In2Al4As5P (P3m1) by SOGGA → conventional cell volume (12 atoms) 287.1 Å³, volume per atom 23.92 Å³
MoSI (P21/m) by r2SCAN meta-GGA → conventional cell volume 163.3 Å³, number of atoms in the cell 6